We ran RPBE on iron distannide [P4/mmm] (remark: another spin order may be lower) and found that its total spin moment is 1.81 μB/formula unit. When Cs3O2Ru [P4_2/mnm] is calculated with r²SCANh, the magnetic moment is 0.00 μB/formula unit. We ran rev-vdW-DF2 on FMoSb [P-6m2] (remark: another spin order may be lower) and found that its magnetic moment is 1.00 μB per formula unit. When AlMo2O6 [P4_2/mnm] is calculated with HSE06, the magnetic moment is 0.00 μB/formula unit.